GdH3 (space group P-3c1) / r2SCAN / E above hull: 0.0 meV atom⁻¹ / cohesive energy: 3.43 eV per atom / calculated density: 6.66 g/cc [expt.: density = 6.57 g/cm³]
Al2PSb (space group R3m) / r2SCAN / atomic volume: 25 Å3/atom
Cu2Se2SnTe2Zn (space group Fmm2) / r2SCAN+rVV10 / shortest Cu–Se distance: 2.42 Å / shortest Zn–Se distance: 2.49 Å / shortest Cu–Te distance: 2.54 Å / shortest Sn–Se distance: 2.62 Å
AlCdIO6 (space group P-31c), T = 600 K / r2SCAN / phononic part of the thermal conductivity: 4.1 W/(m·K) / isotopically pure κph: 4.1 W/(m·K) / polycrystalline lattice thermal conductivity (100 nm grain size): 3.3 W/(m·K) / thermal diffusivity α (lattice only): 1.3 mm²/s / heat capacity at constant volume (Cv): 3.19 MJ/(m³ K) / anharmonic linewidth/frequency (heat-capacity-weighted, %): 2.2
Cs2ZnGe3S8 (space group P21/c) / r2SCAN+D3 (remark: it relaxed far from the starting structure) / ΔHf: -0.9 eV per atom
baddeleyite (O2Zr), Y–Sc defect pair (Y_Zr–Sc_Zr) / HSE06 (remark: shallow levels aren't counted) / most negative stable charge state: -2 e
Cs2O(10-14) [R-3m]/HfO2(111) [P2_1/c] stack / r2SCAN+rVV10 with HSE06 band edges / VBM of Cs2O relative to HfO2: 2.71 eV / CBM of Cs2O relative to HfO2: -0.69 eV
Br6PbSbTl (space group P-31c) / r2SCAN+rVV10 / calculated direct gap Eg^dir: 2.33 eV / bandgap calculated with spin–orbit coupling (SOC): 2.07 eV
AlGeSe3 (space group P-31m) / r2SCAN+rVV10 / electric field gradient (EFG) Vzz at aluminum nuclei: -0.22 ×10²¹ V/m² / ηQ(Al): 0.00 / magnitude of the Al quadrupole coupling constant: 0.788 MHz / max. NQR freq. (Al): 0.236 MHz / electric field gradient (EFG) Vzz at germanium nuclei: -7.95 ×10²¹ V/m² / ηQ(Ge): 0.00
GaMg2O6V (space group R3), T = 600 K / r2SCAN / frequency below which phonons contribute 50% of κL: 76 cm⁻¹ / frequency below which phonons contribute 90% of κL: 334 cm⁻¹
Ra2STe (space group R-3m) / r2SCAN+rVV10 / Te 5s PDOS per atom integrated over occupied states: 1.9 / Te 5s-band center vs. VBM (occupied states): -9.09 eV / Te 5p PDOS per atom integrated over occupied states: 5.4 / Te 5p-band center vs. VBM (occupied states): -0.70 eV / S 3p PDOS per atom integrated over occupied states: 5.5 / S 3p-band center vs. VBM (occupied states): -1.28 eV
(100)-oriented Co3Ni2Pt3 surface (space group Immm), 9.1 Å thick layer / HSE06 (remark: doubtful: it includes the strain energy of another functional's geometry) / surface energy γ: 1.9 J/m2